Computed values

| crystal | method | remark | result |
|---|---|---|---|
| amorphous HfO2 with a largely disordered Ti3Sc overlayer, interfacial oxygen 4.5 nm⁻² | DFT (r2SCAN) | a learned potential made the glass | vacuum work function of the separated metal slab 3.315 eV |
| Pt3Lu on amorphous ZrO2 | DFT (r2SCAN) | a learned potential made the glass | vacuum work function of the separated metal slab 3.978 eV; work of adhesion W_ad for rigid separation 2.335 J m⁻² |
| amorphous HfSiO4 with a Ni3Co overlayer | DFT (r2SCAN) | a learned potential made the glass | vacuum work function of the separated metal slab 4.378 eV; work of adhesion W_ad for rigid separation 1.151 J m⁻² |
| amorphous HfSiO4 with a crystalline MoPt overlayer, interfacial oxygen 4.5 nm⁻² | DFT (r2SCAN) | a learned potential made the glass | vacuum work function of the separated metal slab 5.676 eV; work of adhesion W_ad for rigid separation 1.872 J m⁻² |
| amorphous Al2O3 with a crystalline HfTiC2 overlayer, interfacial oxygen 4.5 nm⁻² | DFT (r2SCAN) | a learned potential made the glass | vacuum work function of the separated metal slab 4.587 eV |
| amorphous HfO2 with a largely disordered Hf3Ca overlayer, interfacial oxygen 4.5 nm⁻² | DFT (r2SCAN) | a learned potential made the glass | vacuum work function of the separated metal slab 3.217 eV |
| crystalline Mo3HfN4 on amorphous ZrO2 with 2 O/nm² between them | DFT (r2SCAN) | a learned potential made the glass | vacuum work function of the separated metal slab 5.182 eV; work of adhesion W_ad for rigid separation 4.237 J m⁻² |
| amorphous Al2O3 with a crystalline W3Ru overlayer | DFT (r2SCAN) | a learned potential made the glass | vacuum work function of the separated metal slab 4.849 eV; work of adhesion W_ad for rigid separation 2.347 J m⁻² |
| amorphous HfO2 with a crystalline Mo3NbN4 overlayer | DFT (r2SCAN) | a learned potential made the glass | vacuum work function of the separated metal slab 3.632 eV; work of adhesion W_ad for rigid separation 2.267 J m⁻² |
| amorphous Al2O3 with a crystalline AgW overlayer, interfacial oxygen 4.5 nm⁻² | DFT (r2SCAN) | a learned potential made the glass | vacuum work function of the separated metal slab 5.019 eV; work of adhesion W_ad for rigid separation 2.048 J m⁻² |
| crystalline Hf3MoC4 on amorphous Al2O3 with 4.5 O/nm² between them | DFT (r2SCAN) | a learned potential made the glass | vacuum work function of the separated metal slab 4.816 eV |
| amorphous ZrO2 with a crystalline Ag3Cu overlayer, interfacial oxygen 4.5 nm⁻² | DFT (r2SCAN) | a learned potential made the glass | vacuum work function of the separated metal slab 5.676 eV; work of adhesion W_ad for rigid separation 2.977 J m⁻² |
| amorphous HfO2 with a crystalline Ti3NbN4 overlayer | DFT (r2SCAN) | a learned potential made the glass | vacuum work function of the separated metal slab 2.749 eV; work of adhesion W_ad for rigid separation 1.830 J m⁻² |
| amorphous HfO2 with a Hf3Lu overlayer | DFT (r2SCAN) | a learned potential made the glass | vacuum work function of the separated metal slab 3.29 eV; work of adhesion W_ad for rigid separation 3.54 J m⁻² |
| amorphous Al2O3 with an Ir3Ti overlayer | DFT (r2SCAN) | a learned potential made the glass | vacuum work function of the separated metal slab 4.30 eV; work of adhesion W_ad for rigid separation 1.94 J m⁻² |
| amorphous HfO2 with a crystalline Hf3TaN4 overlayer | DFT (r2SCAN) | a learned potential made the glass | vacuum work function of the separated metal slab 4.358 eV; work of adhesion W_ad for rigid separation 1.027 J m⁻² |
| amorphous HfSiO4 with a crystalline MoC overlayer, interfacial oxygen 2 nm⁻² | DFT (r2SCAN) | a learned potential made the glass | vacuum work function of the separated metal slab 5.057 eV; work of adhesion W_ad for rigid separation 1.657 J m⁻² |
| amorphous HfO2 with a Hf overlayer | DFT (r2SCAN) | a learned potential made the glass | vacuum work function of the separated metal slab 3.558 eV; work of adhesion W_ad for rigid separation 3.943 J m⁻² |
| largely disordered Sr3Rh on amorphous ZrO2 | DFT (r2SCAN) | a learned potential made the glass | vacuum work function of the separated metal slab 2.694 eV; work of adhesion W_ad for rigid separation 3.226 J m⁻² |
| Zn3Bi on amorphous ZrO2 | DFT (r2SCAN) | a learned potential made the glass | vacuum work function of the separated metal slab 4.133 eV; work of adhesion W_ad for rigid separation 0.591 J m⁻² |
| amorphous HfSiO4 with an OsRu overlayer | DFT (r2SCAN) | a learned potential made the glass | vacuum work function of the separated metal slab 4.622 eV; work of adhesion W_ad for rigid separation 1.156 J m⁻² |
| amorphous HfO2 with a Pt3Mo overlayer | DFT (r2SCAN) | a learned potential made the glass | vacuum work function of the separated metal slab 4.89 eV; work of adhesion W_ad for rigid separation 1.80 J m⁻² |
| amorphous Al2O3 with a crystalline TaZr overlayer, interfacial oxygen 2 nm⁻² | DFT (r2SCAN) | a learned potential made the glass | vacuum work function of the separated metal slab 4.090 eV; work of adhesion W_ad for rigid separation 3.285 J m⁻² |